DFT results

[r²SCAN shifted to the HSE06 gap] monoclinic VAgO3 [P21/m, no. 11]: index of refraction for a-polarized light (589 nm) = 2.16, refractive index at 589 nm for light polarized along b = 2.24, RI (λ = 589 nm, ⊥ ab plane) = 2.30
[r²SCAN+U shifted to the HSE06 gap] triclinic Al2NiLi3O6 [P-1, no. 2]: 589 nm refractive index along an indicatrix axis inclined at 45° to b = 1.83, refractive index at 589 nm in another direction 45° from the b axis = 2.02, principal index of refraction at λ = 589 nm with vibration direction 29° from c = 2.15
[r²SCAN+U shifted to the HSE06 gap] monoclinic Sn4Co2BaO11 [C2/c, no. 15]: RI at 589 nm (close to the ab-plane normal) = 1.98, refractive index at 589 nm for light polarized at 5° to a = 2.03, n(589 nm, E nearly ⊥ ac) = 2.04
[r²SCAN+rVV10 shifted to the HSE06 gap] YCuSnTe3 [P21/m]: RI at 589 nm (close to the ab-plane normal) = 4.53, refractive index at 589 nm for light polarized at 8° to a = 4.41, refractive index at 589 nm for light polarized along b = 5.51
[r²SCAN+rVV10 shifted to the HSE06 gap] MnMoSe4 [P-6m2]: refractive index at 589 nm (E ⊥ c) = 4.54, c-axis refractive index at 589 nm = 3.68
[r²SCAN+U shifted to the HSE06 gap] trigonal MnZnMgF6 [P-31c, no. 163]: refractive index at 589 nm (E ⊥ c) = 1.48, c-axis refractive index at 589 nm = 1.47
[r²SCAN+rVV10 shifted to the HSE06 gap] orthorhombic K5Rb7O6 [Amm2, no. 38]: index of refraction for a-polarized light (589 nm) = 1.88, refractive index at 589 nm for light polarized along b = 2.12, c-axis refractive index at 589 nm = 1.94
[r²SCAN shifted to the HSE06 gap] triclinic Zr2ON2 [P1, no. 1]: refractive index at 589 nm for light polarized at 50° to a = 2.67, 589 nm refractive index along an indicatrix axis inclined at 33° to b = 2.68, principal index of refraction at λ = 589 nm with vibration direction 27° from c = 2.72
[r²SCAN shifted to the HSE06 gap] monoclinic Er2Si2O7 [C2/m, no. 12]: principal index of refraction at λ = 589 nm with vibration direction 3° from c = 1.69, refractive index at 589 nm for light polarized along b = 1.73, refractive index (589 nm, nearly ⊥ bc plane) = 1.74
[r²SCAN+rVV10 shifted to the HSE06 gap] monoclinic URb2As2S6 [C2/m, no. 12]: refractive index (589 nm, nearly ⊥ bc plane) = 2.47, principal index of refraction at λ = 589 nm with vibration direction 3° from c = 3.31, refractive index at 589 nm for light polarized along b = 3.35
[r²SCAN+rVV10 shifted to the HSE06 gap] triclinic C7H9CuNO7P2 [P-1, no. 2]: refractive index at 589 nm for light polarized at 43° to a = 1.68, 589 nm refractive index along an indicatrix axis inclined at 25° to b = 1.82, principal index of refraction at λ = 589 nm with vibration direction 29° from c = 1.84
[r²SCAN+rVV10 shifted to the HSE06 gap] triclinic C30H22Co2N4O10 [P-1, no. 2]: refractive index at 589 nm for light polarized at 32° to a = 1.66, principal index of refraction at λ = 589 nm with vibration direction 29° from c = 1.90, 589 nm refractive index along an indicatrix axis inclined at 15° to b = 1.97